{"compound": "Pd2NbIn", "space_group": "P4/mmm", "method": "r2SCAN meta-GGA", "states at the Fermi level [per eV per atom]": 0.65}
{"compound": "Ba3Ag9Ga2", "space_group": "Immm", "method": "r2SCAN meta-GGA", "states at the Fermi level [per eV per atom]": 0.48}
{"compound": "Ag8ZnAl4", "space_group": "C2/m", "method": "r2SCAN meta-GGA", "states at the Fermi level [per eV per atom]": 0.26}
{"compound": "Ag2AsTeS4", "space_group": "P1", "method": "r2SCAN+rVV10", "states at the Fermi level [per eV per atom]": 0.24}
{"compound": "Sr2LaAu3", "space_group": "Cmmm", "method": "r2SCAN meta-GGA", "states at the Fermi level [per eV per atom]": 0.69}
{"compound": "Sc3Zr2Al3", "space_group": "Immm", "method": "r2SCAN meta-GGA", "states at the Fermi level [per eV per atom]": 0.77}
{"compound": "La5Sn13", "space_group": "Immm", "method": "r2SCAN meta-GGA", "states at the Fermi level [per eV per atom]": 0.38}
{"compound": "Hf3RhZn2", "space_group": "P4/mmm", "method": "r2SCAN meta-GGA", "states at the Fermi level [per eV per atom]": 0.39}
{"compound": "Sr6Ga2N", "space_group": "P21/c", "method": "r2SCAN meta-GGA", "states at the Fermi level [per eV per atom]": 0.17}
{"compound": "Sc3Ir4Al8", "space_group": "Fm-3m", "method": "r2SCAN meta-GGA", "states at the Fermi level [per eV per atom]": 0.47}
{"compound": "MgGa4Sn", "space_group": "P-1", "method": "r2SCAN meta-GGA", "states at the Fermi level [per eV per atom]": 0.31}
{"compound": "MnCuZn2", "space_group": "Fm-3m", "method": "r2SCAN meta-GGA", "states at the Fermi level [per eV per atom]": 0.34}
{"compound": "Sr2Al2Si", "space_group": "C2/m", "method": "r2SCAN meta-GGA", "states at the Fermi level [per eV per atom]": 0.27}
{"compound": "VW2", "space_group": "Fmmm", "method": "r2SCAN meta-GGA", "states at the Fermi level [per eV per atom]": 0.54}
{"compound": "ScZrSb", "space_group": "I4/mmm", "method": "r2SCAN meta-GGA", "states at the Fermi level [per eV per atom]": 1.08}
{"compound": "Os2MnAl", "space_group": "Fm-3m", "method": "r2SCAN meta-GGA", "states at the Fermi level [per eV per atom]": 0.36}